formula  symmetry  case  theory  remark  result  lab value
Li2EuSiSe4  I-42m  -  r²SCAN  -  cell volume per atom 23.2 Å³ per atom  -
Ba3AlN3  P6_3/m  -  r²SCAN  -  vibrational contribution to the free energy at 50 K 46 meV atom⁻¹; vibrational contribution to the free energy at 100 K 42 meV atom⁻¹; vibrational contribution to the free energy at 200 K 24 meV atom⁻¹; vibrational contribution to the free energy at 298 K -4 meV atom⁻¹; vibrational contribution to the free energy at 600 K -127 meV atom⁻¹; vibrational contribution to the free energy at 1000 K -348 meV atom⁻¹  -
CuMn(SeO4)2  C2/m  -  r2SCAN+U  -  computed E_g (direct) 1.36 eV  -
ZnGaF5  Immm  -  r2SCAN shifted to the HSE06 gap  -  threshold energy for direct absorption of 1 per micrometer 7.71 eV; computed absorption threshold measured from the band-gap energy 1.15 eV; threshold energy for direct absorption of 10 per micrometer 8.27 eV; 589 nm absorption coefficient due to k-conserving transitions 0.00 per μm; ideal PCE at 0.5 μm absorber thickness (direct transitions only) 0.0 %  -
BeO  P42/mnm  -  r²SCAN  -  enthalpy of formation -2.96 eV per atom  BeO (P63mc): formation enthalpy = -3.166 eV/atom (298 K)
La4N2S3  Pnnm  -  r²SCAN  -  sulfur 3p occupation number per atom 4.7; centre of gravity of the occupied S 3p states with respect to the top of the valence band -2.20 eV  -
CsNaTeBr4Cl2  C2  -  HSE12  without LO-TO splitting  ω_max(Γ) 259 1/cm  -
YAu2Si2  I4/mmm  -  r²SCAN  -  enthalpy of formation -0.60 eV per atom  -
La2Pd4GeP3  P4mm  -  r²SCAN  -  absorptive part ε_2 of the interband dielectric function averaged from 800 to 2500 nm 19  -
WOCl3  C2/m  -  r2SCAN+rVV10  -  cell volume per atom 21.6 Å³ per atom  -
zincblende ZnSe  -  Li dopant on a Zn site next to a vacant Zn site (Li_Zn–Vac_Zn)  r²SCAN  Li_Zn–v_Zn can rearrange into a lower defect  binding energy of the complex for Li_Zn (q = -1) + Vac_Zn (q = 0) ⇌ (Li_Zn-Vac_Zn) (q = -1) (positive if bound) 0.09 eV; binding energy of the complex for Li_Zn (q = -1) + Vac_Zn (q = -1) ⇌ (Li_Zn-Vac_Zn) (q = -2) (positive if bound) -0.28 eV; binding energy of the complex for Li_Zn (q = -1) + Vac_Zn (q = -2) ⇌ (Li_Zn-Vac_Zn) (q = -3) (positive if bound) -0.84 eV  -
Zr5Ir2Bi2  Cmce  -  r²SCAN  -  zirconium 4d density of states at the Fermi energy per eV per zirconium atom 0.96; iridium 5d density of states at the Fermi energy per eV per iridium atom 0.31; bismuth 6s density of states at the Fermi energy per eV per bismuth atom 0.021; bismuth 6p density of states at the Fermi energy per eV per bismuth atom 0.31  -
FePtF6  R-3  using the CuPtF6 cell parameters  r²SCAN  without LO-TO splitting  ω_max(Γ) 525 1/cm  -
TiV2C3  P-3m1  -  r²SCAN  -  enthalpy of formation -0.69 eV per atom  -
Hf2AlGe3  Amm2  -  r²SCAN  -  400–700 nm absorption cross section per volume of a sphere in water in the small-particle limit 9.4 μm²/μm³; 700–1350 nm absorption cross section per volume of a sphere in water in the small-particle limit 4.7 μm²/μm³  -
HgP  R-3m  -  HSE  -  computed band gap 0.32 eV  -